DFT results

At the PBE level, WMo (Cmmm) shows a cell volume (12 atoms) of 191.3 Å³ and a volume per atom of 15.94 Å³.

According to PBEsol, monoclinic Fe₆Ga₂Al (C2/m) has a volume of the unit cell (Z = 2) of 215.3 Å³.

At the HSE06 level, NbNi2Si (Fm-3m) shows a unit cell volume of 200.1 Å³ and a number of atoms in the cell of 16.

According to r²SCAN+D3(BJ), HfZr2TiO8 (I-42m) has a unit-cell volume of 262.0 Å³, a number of formula units Z of 2 and a volume per atom of 10.92 Å³.

At the PBEsol level, triclinic Cs₂KRbAgAuP₂ (P1) shows a cell volume V (8 atoms) of 247.8 Å³.

According to r²SCAN+rVV10, monoclinic PtSeS (C2/m) has a unit-cell volume (12 atoms) of 243.2 Å³.

According to PET-OMat-S (machine-learned potential), VNi2Si3 (R3m) has a volume of the conventional unit cell (hexagonal axes) of 242.4 Å³ and a number of atoms in the cell of 18.

According to MACE-MPA-0+D3(BJ) (machine-learned potential), GeSi3O8 (P321) has a conventional cell volume (24 atoms) of 389.5 Å³ and a volume per atom of 16.23 Å³.

According to BEEF-vdW, monoclinic WHf₂S₂Se₄ (C2) has a unit cell volume of 436.5 Å³, a number of formula units Z of 2 and a volume per atom of 24.25 Å³.

According to r2SCAN, rhombohedral La₂Th₅O₁₃ (R3m) has a unit cell volume (hexagonal axes, Z = 3) of 936.6 Å³ and a volume per atom of 15.61 Å³.

At the HSEsol level, orthorhombic NbAl (Cmcm) shows a unit cell volume (Z = 4) of 131.2 Å³ and a volume per atom of 16.40 Å³.

According to r²SCAN+rVV10, orthorhombic Tl₂AgSrBr₅ (Cmc2₁) has a unit cell volume (36 atoms) of 1149 Å³.